Computed values

At the r2SCAN+rVV10 level, orthorhombic CuSmBaTeSe₂ in Cmcm shows a hole eff. mass (a direction) of 0.24 m₀, an effective mass of holes in the c direction of 0.87 m₀ and a m*_h,b of 2.2 m₀.
At the r2SCAN+U level, rhombohedral MoBaF₆ in R3̄ (remark: elastically unstable) shows a density of 4.07 g cm⁻³.
According to r2SCAN+rVV10, tetragonal Cr₃Sr₂As₂O₂ in I4̄m2 (under 12 GPa pressure) has a net magnetic moment μ of 0.34 Bohr magnetons per atom.
According to r2SCAN+rVV10, tetragonal InRbTe₂ in I4/mcm has an electric field gradient V_zz at Rb of 3.97 ×10²¹ V/m², an electric field gradient asymmetry η at the rubidium nucleus of 0.00, an absolute value of the nuclear quadrupole coupling constant of rubidium of 12.8 MHz, a frequency of the uppermost Rb NQR line of 6.41 MHz, an electric field gradient V_zz at In of -2.77 ×10²¹ V/m² and an electric field gradient asymmetry η at the indium nucleus of 0.00.
According to r²SCAN, La2Pt3As in Fmmm has a N(E) within ~0.4 eV of E_F of 0.436 states/eV per atom.
According to r²SCAN, monoclinic GaSc₆S₅ in C2/m has an electric field gradient V_zz at Ga of 0.45 ×10²¹ V/m², an electric field gradient asymmetry η at the gallium nucleus of 0.68, an absolute value of the nuclear quadrupole coupling constant of gallium of 1.86 MHz and a frequency of the uppermost Ga NQR line of 1.00 MHz.
According to PET-OMat-S+D3(BJ) (machine-learned potential), Al3P2As in P-4m2 has a Hill-averaged shear modulus G_H of 43.86 GPa, a VRH-averaged elastic modulus E of 111.9 GPa, an elastic stiffness c11 of 151.2 GPa, an elastic stiffness c12 of 35.27 GPa, an elastic stiffness c13 of 63.74 GPa and an elastic stiffness c33 of 121.3 GPa.
At the r²SCAN level, triclinic Zr₅FeBa₂₄O₃₆ in P1 shows a ΔH_f of -3.00 eV per atom.
At the r²SCAN level, tetragonal NbTiN₂ in P4/mmm shows a CIELAB lightness L* of 94, an a* value of -2, a CIELAB b* of 12 and a chroma C* of 12.
According to r²SCAN, Ba3LaO4 in I4/mmm has a real part of the dielectric function at 633 nm of 1.3 and an imaginary part of the dielectric function at 633 nm of 0.40.
According to vdW-DF-C09, Au replacing Hg (AuHg) in hexagonal Hg₃AsS₄Br in P6₃mc (on 1 of 12 sublattice sites) (remark: doubtful: it includes the strain energy of another functional's geometry) has an energy of substitution of 1.91 eV.
According to HSE06, the (0 0 1) facet of orthorhombic FeCaOSe in Pnma (terminated by Ca over Se, from the bulk band edges) has a surface EA of 1.55 eV.